* Li2Ba2Ir2O9 (P-3m1): r²SCAN unit cell volume (15 atoms) 201.2 Å³
* NbW4Mo2 (Cm, #8): r²SCAN conventional cell volume (14 atoms) 225.7 Å³
* HfZrCl8 (P2, #3): PBE+D3(BJ) (remark: doubtful) unit-cell volume 274.1 Å³, number of atoms in the cell 10
* MnNiZn (P-4m2, #115): r²SCAN unit cell volume 151.8 Å³, number of formula units Z 4
* Au3As (Pm-3m, #221): WC conventional cell volume (4 atoms) 116.9 Å³
* Co3Ni2Si10 (C2/m, #12): GGA-PBE conventional cell volume 388.3 Å³, number of formula units Z 2
* θ-TaN (P-6m2): LDA conventional cell volume (2 atoms) 20.85 Å³, volume per atom 10.43 Å³
* Ta5WCrC5 (P4/nmm, #129): r²SCAN unit cell volume 283.2 Å³, number of atoms in the cell 24
* CsNiO2 (I-42d, #122): r2SCAN+U cell volume (Z = 4) 281.9 Å³, volume per atom 17.62 Å³
* CoCu5 (P4/mmm): GGA-PBEsol unit cell volume 66.81 Å³, number of atoms in the cell 6
* NiTiF6 (Fm-3m, #225): WC volume of the unit cell 454.2 Å³, number of formula units Z 4
* Sr2HfZrO6 (I4/m, #87): vdW-DF cell volume (20 atoms) 289.9 Å³
* Au2InSn4 (R-3m, #166): GGA-PBEsol unit-cell volume (hexagonal axes, 21 atoms) 528.7 Å³
* LiGeS2 (Pbam, #55): HSE06 volume of the conventional unit cell 350.2 Å³, number of atoms in the cell 16
* Tm2NiS4 (Fd-3m, #227): GGA-PBE conventional cell volume 1243 Å³, number of formula units Z 8
* Pb2SeTe (P3m1): AM05 unit cell volume 160.4 Å³, number of formula units Z 1
* Heusler ZrNi2In (Fm-3m): SCAN cell volume 242.9 Å³, number of atoms in the cell 16
* RbMg4Sb3 (P4/mmm, #123): r²SCAN unit cell volume (8 atoms) 251.0 Å³
* La2Pt2Zn3 (C2/m, #12): r²SCAN volume of the conventional unit cell (14 atoms) 291.1 Å³
* SbGa2As3 (P3m1): LDA volume of the unit cell 152.3 Å³, number of atoms in the cell 6
* Sm6MoTe2 (P-62m): r²SCAN volume of the unit cell 261.3 Å³, number of atoms in the cell 9, volume per atom 29.03 Å³
* SnVO4 (P-421m): r2SCAN+U volume of the conventional unit cell (12 atoms) 131.0 Å³
* Cs5Y6CuSe6S6 (P321, #150): r2SCAN+rVV10 cell volume V (48 atoms) 1445 Å³
* 1T-TiSe2 (P-3m1): LDA unit cell volume 59.18 Å³, number of atoms in the cell 3